Computed values

According to r²SCAN, Ge2NbZr2 (P4/mbm) has a cell volume V (Z = 2) of 185.1 Å³.